formula; space group; method; remark; result
TiC; P6_3mc, No. 186; PET-OMAD-S (machine-learned potential); -; "cell volume V 130.5 Å³; number of atoms in the cell 12"
Ta2RuCo; P4/mmm, No. 123; DFT (r2SCAN); "not the ground state; doubtful"; "cell volume 60.47 Å³; number of formula units Z 1; volume per atom 15.12 Å³"
InGa2NSb2; Cm, No. 8; hybrid DFT (HSE06); -; cell volume (Z = 2) 279.4 Å³
SrMnF6; P312; DFT (PBEsol); -; "conventional cell volume 122.0 Å³; number of formula units Z 1"
CuGePAs; R3m, No. 160; DFT (PBEsol); -; volume of the conventional unit cell (hexagonal axes, 12 atoms) 235.3 Å³
Mg2Sb; Fm-3m, No. 225; SevenNet-0 (machine-learned potential); -; volume of the unit cell (Z = 4) 325.9 Å³
merenskyite (PdTe2); -; r²SCAN+D4; -; "volume of the conventional unit cell 73.71 Å³; number of formula units Z 1"
Mg2La2Pd; I4/mmm, No. 139; OFR2; -; "volume of the conventional unit cell 263.6 Å³; number of formula units Z 2"
H2O; Ibam, No. 72; r²SCAN+rVV10; -; "cell volume 182.2 Å³; number of atoms in the cell 24"
Mg2Sc3AlO8; R-3m, No. 166; rigid-ion Morse (force field); -; "unit-cell volume (hexagonal axes) 479.3 Å³; number of atoms in the cell 42; volume per atom 11.41 Å³"
Ti6AuPd; Pm-3, No. 200; PET-OMAD-S (machine-learned potential); -; "unit cell volume 126.2 Å³; number of formula units Z 1"
Ba2TeS; P4/mmm, No. 123; DFT (PBEsol); -; "unit cell volume 148.6 Å³; number of formula units Z 1; volume per atom 37.16 Å³"